Computed values

| Crystal | Symmetry | Theory | Result |
|---|---|---|---|
| rutile hafnia | P4₂/mnm, #136 | AM05 | unit cell volume (6 atoms) 74.41 Å³; volume per atom 12.40 Å³ |
| Mo₂Ti₂Se₅Te₃ | P3m1, #156 | rVV10 | unit cell volume 288.7 Å³; number of atoms in the cell 12; volume per atom 24.06 Å³ |
| InSiS₃ | P3̄1m, #162 | HSE06+D3 | unit cell volume (Z = 2) 222.3 Å³ |
| SnMgSTe | P4/mmm, #123 | GGA-PBE | unit cell volume (Z = 1) 104.0 Å³; volume per atom 25.99 Å³ |
| wurtz-stannite CdCu₂SiS₄ | - | RPBE | unit cell volume (Z = 2) 325.6 Å³ |
| Al₂SbBi | P4̄m2, #115 | r²SCAN | unit cell volume (Z = 1) 123.2 Å³; volume per atom 30.80 Å³ |
| PZT 50/50 | R3m, #160 | WC | unit cell volume (hexagonal axes) 398.9 Å³; number of atoms in the cell 30; volume per atom 13.30 Å³ |
| Ga₂Ag₂LaSr | P3̄m1, #164 | PET-OMAD-S (machine-learned potential) | unit cell volume (Z = 1) 144.9 Å³ |
| CePt3Al2 | P6/mmm | GGA-PBE | unit cell volume 109.1 Å³; number of formula units Z 1 |
| Ru₄CrMn₃ | Im3̄m, #229 | r²SCAN | unit cell volume (Z = 2) 214.8 Å³ |
| aluminium tantalate | I4̄m2, #119 | AM05 | unit cell volume (Z = 2) 138.7 Å³; volume per atom 11.56 Å³ |
| Cd₄ZnSSeTe₃ | Cm, #8 | MACE-MPA-0 (machine-learned potential) | unit cell volume (20 atoms) 628.4 Å³ |